Computed values

CuAu5Al (space group Cmcm) / r2SCAN / unscreened Drude plasma frequency ħω_p 5.40 eV / lowest unscreened intraband plasma energy over electric-field directions 4.91 eV / localised surface plasmon Q factor (−ε1/ε2) for 633 nm light 0.69 / solar absorptivity of the opaque material 30 % / fraction of daylight transmitted by a 10-nm-thick film 28 % / spectral width of the indefinite-permittivity range 0.00 eV
La4CTe2S (space group P2/m) / r²SCAN+rVV10 / unscreened Drude plasma frequency ħω_p 2.38 eV / lowest unscreened intraband plasma energy over electric-field directions 1.64 eV / position of the lowest plasmon resonance 13.67 eV / solar absorptivity of the opaque material 67 % / fraction of daylight transmitted by a 10-nm-thick film 66 % / spectral width of the indefinite-permittivity range 0.00 eV
Zr2IrZn (space group P21/m) / r2SCAN / unscreened Drude plasma frequency ħω_p 2.86 eV / lowest unscreened intraband plasma energy over electric-field directions 2.37 eV / position of the lowest plasmon resonance 16.08 eV / localised surface plasmon Q factor (−ε1/ε2) for 633 nm light 0.02 / solar absorptivity of the opaque material 45 % / fraction of daylight transmitted by a 10-nm-thick film 26 %
BaCeCuS4 (space group P21/m) / r2SCAN / unscreened Drude plasma frequency ħω_p 2.07 eV / lowest unscreened intraband plasma energy over electric-field directions 0.07 eV / position of the lowest plasmon resonance 13.83 eV / solar absorptivity of the opaque material 65 % / fraction of daylight transmitted by a 10-nm-thick film 69 % / spectral width of the indefinite-permittivity range 0.12 eV
Hf4BiSbP2 (space group P-6m2) / r2SCAN / unscreened Drude plasma frequency ħω_p 2.49 eV / lowest unscreened intraband plasma energy over electric-field directions 2.18 eV / position of the lowest plasmon resonance 18.77 eV / solar absorptivity of the opaque material 48 % / fraction of daylight transmitted by a 10-nm-thick film 30 % / spectral width of the indefinite-permittivity range 0.00 eV
BaAg2BiSb (space group P4/nmm) / r²SCAN+rVV10 / unscreened Drude plasma frequency ħω_p 4.16 eV / lowest unscreened intraband plasma energy over electric-field directions 1.35 eV / position of the lowest plasmon resonance 1.67 eV / photon-energy span of the clear window above the plasmon 0.00 eV / solar absorptivity of the opaque material 50 % / fraction of daylight transmitted by a 10-nm-thick film 30 %
TbGa (space group Cmcm) / r2SCAN / unscreened Drude plasma frequency ħω_p 3.12 eV / lowest unscreened intraband plasma energy over electric-field directions 2.52 eV / position of the lowest plasmon resonance 13.52 eV / solar absorptivity of the opaque material 52 % / fraction of daylight transmitted by a 10-nm-thick film 35 % / spectral width of the indefinite-permittivity range 0.00 eV
Hf2Al (space group I4/mcm) / r2SCAN / unscreened Drude plasma frequency ħω_p 3.72 eV / lowest unscreened intraband plasma energy over electric-field directions 3.12 eV / position of the lowest plasmon resonance 16.91 eV / solar absorptivity of the opaque material 46 % / fraction of daylight transmitted by a 10-nm-thick film 25 % / spectral width of the indefinite-permittivity range 0.00 eV
SrPdSn2 (space group Cmcm) / r2SCAN / unscreened Drude plasma frequency ħω_p 4.75 eV / lowest unscreened intraband plasma energy over electric-field directions 3.90 eV / position of the lowest plasmon resonance 11.78 eV / localised surface plasmon Q factor (−ε1/ε2) for 633 nm light 0.15 / solar absorptivity of the opaque material 45 % / fraction of daylight transmitted by a 10-nm-thick film 38 %
BaSn (space group I41/amd) / r2SCAN / unscreened Drude plasma frequency ħω_p 2.20 eV / lowest unscreened intraband plasma energy over electric-field directions 0.65 eV / position of the lowest plasmon resonance 10.12 eV / solar absorptivity of the opaque material 58 % / fraction of daylight transmitted by a 10-nm-thick film 31 % / spectral width of the indefinite-permittivity range 0.06 eV
SnNb3Se6 (space group P6322) / r2SCAN / unscreened Drude plasma frequency ħω_p 2.05 eV / lowest unscreened intraband plasma energy over electric-field directions 0.69 eV / position of the lowest plasmon resonance 19.64 eV / solar absorptivity of the opaque material 64 % / fraction of daylight transmitted by a 10-nm-thick film 38 % / spectral width of the indefinite-permittivity range 0.13 eV
LuU4O4S5 (space group I4/mmm) / r2SCAN / unscreened Drude plasma frequency ħω_p 1.45 eV / lowest unscreened intraband plasma energy over electric-field directions 0.14 eV / position of the lowest plasmon resonance 17.32 eV / solar absorptivity of the opaque material 78 % / fraction of daylight transmitted by a 10-nm-thick film 78 % / spectral width of the indefinite-permittivity range 0.08 eV
Pd4In3Sn (space group Im-3m) / r2SCAN / unscreened Drude plasma frequency ħω_p 6.59 eV / position of the lowest plasmon resonance 11.57 eV / localised surface plasmon Q factor (−ε1/ε2) for 633 nm light 0.71 / solar absorptivity of the opaque material 31 % / fraction of daylight transmitted by a 10-nm-thick film 36 % / interband ε2 averaged over 800–2500 nm 22
ZrTiAs (space group I4/mmm) / r2SCAN / unscreened Drude plasma frequency ħω_p 3.58 eV / lowest unscreened intraband plasma energy over electric-field directions 2.03 eV / position of the lowest plasmon resonance 19.09 eV / solar absorptivity of the opaque material 44 % / fraction of daylight transmitted by a 10-nm-thick film 25 % / spectral width of the indefinite-permittivity range 0.00 eV
Ca3YPd4 (space group P4/mmm) / r2SCAN / unscreened Drude plasma frequency ħω_p 4.77 eV / lowest unscreened intraband plasma energy over electric-field directions 4.55 eV / position of the lowest plasmon resonance 9.88 eV / localised surface plasmon Q factor (−ε1/ε2) for 633 nm light 1.3 / solar absorptivity of the opaque material 33 % / fraction of daylight transmitted by a 10-nm-thick film 48 %
VFeRu2 (space group Fm-3m) / r2SCAN / unscreened Drude plasma frequency ħω_p 3.92 eV / position of the lowest plasmon resonance 9.97 eV / solar absorptivity of the opaque material 36 % / fraction of daylight transmitted by a 10-nm-thick film 8 % / interband ε2 averaged over 800–2500 nm 43
CaLaNiRh (space group Amm2) / r2SCAN / unscreened Drude plasma frequency ħω_p 1.87 eV / lowest unscreened intraband plasma energy over electric-field directions 1.52 eV / position of the lowest plasmon resonance 9.39 eV / solar absorptivity of the opaque material 44 % / fraction of daylight transmitted by a 10-nm-thick film 23 % / spectral width of the indefinite-permittivity range 0.00 eV
Sc3Co2Si4 (space group C2/m) / r2SCAN / unscreened Drude plasma frequency ħω_p 2.77 eV / lowest unscreened intraband plasma energy over electric-field directions 1.94 eV / position of the lowest plasmon resonance 17.54 eV / solar absorptivity of the opaque material 48 % / fraction of daylight transmitted by a 10-nm-thick film 26 % / spectral width of the indefinite-permittivity range 0.00 eV
La3Zn2Ga9 (space group Immm) / r2SCAN / unscreened Drude plasma frequency ħω_p 4.00 eV / lowest unscreened intraband plasma energy over electric-field directions 3.88 eV / position of the lowest plasmon resonance 13.50 eV / localised surface plasmon Q factor (−ε1/ε2) for 633 nm light 0.13 / solar absorptivity of the opaque material 35 % / fraction of daylight transmitted by a 10-nm-thick film 16 %
KBaAg2Te4 (space group I4mm) / r²SCAN+rVV10 / unscreened Drude plasma frequency ħω_p 4.46 eV / lowest unscreened intraband plasma energy over electric-field directions 0.12 eV / position of the lowest plasmon resonance 2.11 eV / photon-energy span of the clear window above the plasmon 0.09 eV / solar absorptivity of the opaque material 51 % / fraction of daylight transmitted by a 10-nm-thick film 87 %
MgSi (space group P21/m) / r2SCAN / unscreened Drude plasma frequency ħω_p 3.90 eV / lowest unscreened intraband plasma energy over electric-field directions 3.56 eV / position of the lowest plasmon resonance 15.05 eV / solar absorptivity of the opaque material 50 % / fraction of daylight transmitted by a 10-nm-thick film 26 % / spectral width of the indefinite-permittivity range 0.02 eV
BaIr (space group P63/mmc) / r2SCAN / unscreened Drude plasma frequency ħω_p 5.04 eV / lowest unscreened intraband plasma energy over electric-field directions 1.95 eV / position of the lowest plasmon resonance 8.81 eV / localised surface plasmon Q factor (−ε1/ε2) for 633 nm light 0.30 / solar absorptivity of the opaque material 53 %
RhCu4Zn5 (space group P4/mmm) / r2SCAN / unscreened Drude plasma frequency ħω_p 7.10 eV / lowest unscreened intraband plasma energy over electric-field directions 5.66 eV / position of the lowest plasmon resonance 13.50 eV / localised surface plasmon Q factor (−ε1/ε2) for 633 nm light 1.5 / solar absorptivity of the opaque material 24 % / fraction of daylight transmitted by a 10-nm-thick film 37 %
Y4Mg3Cu (space group P4/mmm) / r2SCAN / unscreened Drude plasma frequency ħω_p 3.06 eV / position of the lowest plasmon resonance 11.54 eV / localised surface plasmon Q factor (−ε1/ε2) for 633 nm light 0.21 / solar absorptivity of the opaque material 43 % / fraction of daylight transmitted by a 10-nm-thick film 33 % / spectral width of the indefinite-permittivity range 0.00 eV
BaCu2Sn2 (space group I4/mmm) / r2SCAN / unscreened Drude plasma frequency ħω_p 5.13 eV / lowest unscreened intraband plasma energy over electric-field directions 4.94 eV / position of the lowest plasmon resonance 12.14 eV / solar absorptivity of the opaque material 46 % / fraction of daylight transmitted by a 10-nm-thick film 29 % / spectral width of the indefinite-permittivity range 0.00 eV
BaAlSn2 (space group Cmcm) / r2SCAN / unscreened Drude plasma frequency ħω_p 4.55 eV / lowest unscreened intraband plasma energy over electric-field directions 1.17 eV / position of the lowest plasmon resonance 11.21 eV / solar absorptivity of the opaque material 42 % / fraction of daylight transmitted by a 10-nm-thick film 22 % / spectral width of the indefinite-permittivity range 0.55 eV
TiV8W3 (space group P3m1) / r2SCAN / unscreened Drude plasma frequency ħω_p 3.18 eV / lowest unscreened intraband plasma energy over electric-field directions 2.16 eV / position of the lowest plasmon resonance 21.44 eV / solar absorptivity of the opaque material 39 % / fraction of daylight transmitted by a 10-nm-thick film 12 % / spectral width of the indefinite-permittivity range 0.00 eV
Ca5Rh19P12 (space group P-62m) / r2SCAN / unscreened Drude plasma frequency ħω_p 1.40 eV / lowest unscreened intraband plasma energy over electric-field directions 0.94 eV / solar absorptivity of the opaque material 47 % / fraction of daylight transmitted by a 10-nm-thick film 22 % / interband ε2 averaged over 800–2500 nm 33
Y6Sb2As3Te (space group C2/m) / r²SCAN+rVV10 / unscreened Drude plasma frequency ħω_p 3.15 eV / lowest unscreened intraband plasma energy over electric-field directions 3.01 eV / position of the lowest plasmon resonance 0.84 eV / photon-energy span of the clear window above the plasmon 0.18 eV / solar absorptivity of the opaque material 63 % / fraction of daylight transmitted by a 10-nm-thick film 40 %
Ca2IrN2 (space group I4/mmm) / r2SCAN / unscreened Drude plasma frequency ħω_p 1.94 eV / lowest unscreened intraband plasma energy over electric-field directions 1.75 eV / position of the lowest plasmon resonance 1.42 eV / photon-energy span of the clear window above the plasmon 0.00 eV / solar absorptivity of the opaque material 60 % / fraction of daylight transmitted by a 10-nm-thick film 35 %
V6CoPd (space group Pm-3) / r2SCAN / unscreened Drude plasma frequency ħω_p 3.02 eV / position of the lowest plasmon resonance 11.24 eV / localised surface plasmon Q factor (−ε1/ε2) for 633 nm light 0.51 / solar absorptivity of the opaque material 32 % / fraction of daylight transmitted by a 10-nm-thick film 14 % / interband ε2 averaged over 800–2500 nm 73
Ca2IrIn3 (space group P63/mmc) / r2SCAN / unscreened Drude plasma frequency ħω_p 3.54 eV / lowest unscreened intraband plasma energy over electric-field directions 3.44 eV / position of the lowest plasmon resonance 12.55 eV / solar absorptivity of the opaque material 46 % / fraction of daylight transmitted by a 10-nm-thick film 23 % / spectral width of the indefinite-permittivity range 0.00 eV